* AsLa2LiO6 (space group #12): r2SCAN ρ_calc 6.63 g/cc, energy of cohesion 5.78 eV per atom
* AsSSb2Th2 (space group #99): PBEsol ρ_calc 9.04 g/cc, DOS(E_F) 0.25 per eV per atom
* F4Na2Ni (space group #65): r²SCAN+rVV10 ρ_calc 3.27 g/cc, E_hull (compound itself excluded from the hull) 33 meV per atom, energy of cohesion 4.21 eV per atom
* CsRuO3 (space group P-6m2): r2SCAN ρ_calc 5.20 g/cc, energy of cohesion 4.50 eV per atom